RhRuLaAs₂ (I4̄m2, tetragonal) by r²SCAN → Drude plasma frequency 3.63 eV, rms Fermi velocity ⟨v_F²⟩^(1/2) 4.76 ×10⁵ m/s, figure of merit ρ_0λ 19.5 ×10⁻¹⁶ Ω m², ω_p,min 3.50 eV, largest intraband plasma frequency 3.89 eV, product of resistivity and electron mean free path along the most favourable axis 16.1 ×10⁻¹⁶ Ω m²
AuBaSi₂Ge (I4mm, tetragonal) by SevenNet-0 (machine-learned potential) → lowest zone-centre optic mode frequency (negative when imaginary) 47.84 cm^-1
In₂Pd₉Ti (P4/mmm, tetragonal) by r²SCAN → orbital-resolved DOS at E_F for Ti 3d (eV⁻¹ per Ti atom) 0.62, orbital-resolved DOS at E_F for Pd 4d (eV⁻¹ per Pd atom) 0.49, orbital-resolved DOS at E_F for In 5s (eV⁻¹ per In atom) 0.15, orbital-resolved DOS at E_F for In 5p (eV⁻¹ per In atom) 0.16
AgTa(PO4)2 (C2/m), P 2p3/2 core level by HSE → core-electron binding energy (CEBE) measured from the VB top 131.37 eV
Bi31RhO32Se16 (P4mm) by r²SCAN → mass density 9.34 g/cm³, energy above the convex hull of competing phases 38 meV per atom, cohesive energy (E_coh) 3.60 eV per atom, total DOS at the Fermi energy 0.00 per eV per atom
Sr₈As₅S (I4̄, tetragonal) by r²SCAN+rVV10 → DOS at the Fermi level 0.56 per eV per atom
MnAgAu (I4mm) by r²SCAN → shear modulus G 28.2 GPa, Young's modulus (Y) 78.1 GPa, Poisson's coefficient ν 0.38, mass density 11.9 g/cm³, K 113 GPa, universal elastic anisotropy index 18
BaGeTeO6 (P-6c2), N on O's site by DD-RSH-CAM → transition level ε(+/0) measured from the VBM 2.83 eV, transition level ε(+/0) measured down from the CBM 4.14 eV, transition level ε(0/-) measured from the VBM 4.50 eV, transition level ε(0/-) measured down from the CBM 2.48 eV
WOCl₄ (tungsten(VI) oxytetrachloride) (I4, tetragonal) by r²SCAN and r²SCAN+rVV10 (remark: signs depend on the cell's orientation) → linear electrooptic coefficient r33 (electronic only) 1.92 pm/V, linear electrooptic coefficient r13 (electronic only) 1.31 pm/V, linear electrooptic coefficient r51 (electronic only) 1.46 pm/V, linear electrooptic coefficient r41 (electronic only) 0.00 pm/V
In₅Ce₃ (Cmcm, orthorhombic) by r²SCAN → indium 5p occupation number per atom 2.0, occupied In 5p band center relative to the Fermi level -1.96 eV
Cs₂P₃ (Fmmm, orthorhombic) by HSE → computed band-gap energy 1.43 eV
MoS₂(0001) (P6₃/mmc)/V₂O₅(001) (P2₁/m) interface by r²SCAN+rVV10 with HSE06 band edges → ΔE_v (MoS₂ relative to V₂O₅) 2.53 eV, ΔE_c (MoS₂ relative to V₂O₅) 1.15 eV
hexagonal gallium(II) telluride (P6₃/mmc, hexagonal), gallium-site bismuth, on 1 of 16 sublattice sites by HSE06+D3(BJ) → substitution energy 1.76 eV
Ga₃AuCa₂ (Fmmm, orthorhombic) by r²SCAN → reflectivity (450 nm) 45 %, reflectivity (550 nm) 65 %, reflectivity (633 nm) 65 %, reflectivity (650 nm) 65 %
In₂TeSe₂ (I4₁md, tetragonal), indium-site cobalt, growth conditions giving the lowest defect formation energy by r²SCAN+rVV10 with HSE06 band edges → defect formation energy E^f for a mid-gap Fermi level 1.00 eV
c-indium(III) oxide, defect pair of an indium vacancy and indium-site zirconium by HSE (remark: the host may rearrange around Zr_In–v_In(+1)) → association energy ((Zr_In–V_In)• formed from Zr_In• + V_In×, positive if bound) 0.53 eV